spinel ZnGa<sub>2</sub>O<sub>4</sub> by AMSET without the carriers' screening of phonons (r2SCAN's bands fitted to HSE06's, with spin-orbit coupling) -> share of polar phonons in the pure crystal's scattering of electrons at 900 K 98 %, ratio of the best axis's peak power factor with electrons at 900 K by AMSET to the worst axis's at that doping 1.0, peak power factor with electrons at 900 K by AMSET along the best axis 2.7 μW/(cm K²), conductivity with 10¹⁹ electrons per cm³ at 900 K by AMSET 28 S/cm, mobility with 10¹⁹ electrons per cm³ at 900 K by AMSET 17 cm²/(V s)
Sm2NBr2Cl (C2/m) by r2SCAN+rVV10 -> field gradient Vzz (N) 1.78 ×10²¹ V/m², field gradient's asymmetry (N) 0.23, quadrupole coupling size (N) 0.880 MHz, highest NQR line (N) 0.711 MHz, field gradient Vzz (Cl) 3.58 ×10²¹ V/m², field gradient's asymmetry (Cl) 0.15
Cd2WNbN4 (P-6m2) by DFT (PBEsol) -> volume 11.5 Å³/atom
ErBi<sub>2</sub>O<sub>4</sub>Cl (P4/mmm), n-type conduction by HSE06 hybrid DFT -> Seebeck coefficient at 300 K (doping 1e+18 per cm³) -334 μV/K, Seebeck coefficient at 300 K (doping 1e+19 per cm³) -152 μV/K, Seebeck coefficient at 300 K (doping 1e+20 per cm³) -42 μV/K